DFT results

PBEsol gives L21 ScCu2Al a net magnetic moment of 0.00 μB per formula unit.
r²SCAN gives BaAu4In4 (No. 137) a net magnetic moment per formula unit of 0.00 μB.
HSEsol predicts that Mg5Se4S (No. 119) has a magnetic moment of 0.00 μB/formula unit.
r²SCAN predicts that Rb8Pd3Au2O6 (No. 47) has a magnetic moment per formula unit of 0.00 μB.
PBEsol+SOC predicts that FeOs2RuAl8 (No. 6) (remark: another spin order may be lower) has a magnetic moment of 0.83 μB/formula unit.
r2SCAN+U predicts that Li5Ni2Sc2RuO10 (No. 5) has a magnetic moment of 0.00 μB per formula unit.
r²SCAN predicts that Y-123 (Ba2YCu3O7) has a magnetic moment of 0.00 μB per formula unit.
r2SCAN+U predicts that Be2V(PO4)2 (No. 147) has a magnetic moment of 0.00 μB per formula unit.
PBE+U gives K2Mn3Si5O14 (P-1) (remark: another spin order may be lower) a total spin moment of 4.99 μB/formula unit.
r²SCAN gives Ti2Al2N (No. 164) a net magnetic moment of 0.00 μB/formula unit.
r2SCAN0 predicts that Ba2Si3O8 (No. 14) has a net magnetic moment of 0.00 μB per formula unit.
PBE gives GaCrP (No. 189) (remark: another spin order may be lower) a total spin moment of 0.76 μB/formula unit.
r2SCAN+rVV10 gives ZrSiTe (I4/mmm) a total spin moment of 0.00 μB/formula unit.
r²SCAN predicts that LaNi3Sn2 (No. 191) has a net magnetic moment of 1.04 μB/formula unit.
r²SCAN gives Cu7InAl6O14 (No. 176) a net magnetic moment per formula unit of 0.00 μB.
r²SCAN gives Na2CdS2 (No. 60) a magnetic moment of 0.00 μB/formula unit.
r²SCAN predicts that K2Mn3S4 (P2/c) has a net moment per formula unit of 0.00 μB.
r2SCAN+D3(BJ) gives C2CuN2S2 (No. 14) (remark: another spin order may be lower) a net magnetic moment per formula unit of 1.00 μB.
r²SCAN gives MgCdZnCuO4 (Pm) (remark: another spin order may be lower) a magnetic moment of 1.00 μB per formula unit.
r2SCAN-L predicts that Ti3In2 (No. 166) (remark: other calculations of this phase find no net moment) has a magnetic moment of 1.58 μB/formula unit.
MS0 predicts that delafossite CuFeO2 (R-3m) (remark: other calculations of this phase find no net moment) has a net moment per formula unit of 5.00 μB.
r²SCAN predicts that TaSiAs (No. 129) has a magnetic moment of 0.00 μB per formula unit.
PBE+U predicts that Sr2HfCrO6 (C2/m) (remark: another spin order may be lower) has a net magnetic moment of 2.0 μB/formula unit.
PBEsol+U gives FeO (No. 119) a magnetic moment per formula unit of 0.00 μB.
r2SCAN+D4 gives GaAl2Se3 (No. 12) a magnetic moment per formula unit of 0.00 μB.
WC gives CdCu2O3 (P3m1) a magnetic moment of 0.36 μB/formula unit.
r²SCAN predicts that Sc2FeSn2 (C2/m) has a total spin moment of 0.00 μB/formula unit.
r2SCANh gives Ba2LuAuO4 (No. 123) a total spin moment per formula unit of 0.00 μB.
r2SCAN+rVV10 predicts that TlPbSe2 (C2/m) has a magnetic moment per formula unit of 0.00 μB.
r²SCAN predicts that Na2Se2O5 (No. 11) has a magnetic moment of 0.00 μB/formula unit.
r²SCAN predicts that Co3Rh2Pd4 (No. 139) has a net magnetic moment of 9.56 μB per formula unit.
r2SCAN+rVV10 predicts that Zr2AlSi (Amm2) has a total magnetic moment of 0.00 μB per formula unit.